vdW-DF-C09 run on NiAs-type magnesium selenide finished: volume of the unit cell = 82.86 Å³, number of formula units Z = 2
r2SCAN+rVV10 run on MnP-type cobalt monophosphide finished: unit-cell volume = 89.76 Å³, number of atoms in the cell = 8
r²SCAN run on Ge₂O₆Si [C2, no. 5] finished: cell volume (18 atoms) = 238.1 Å³
PBE+D3(BJ) run on niobium platinum selenide NbPtSe₄ [P2/m, no. 10] finished: conventional cell volume (Z = 1) = 128.1 Å³, volume per atom = 21.35 Å³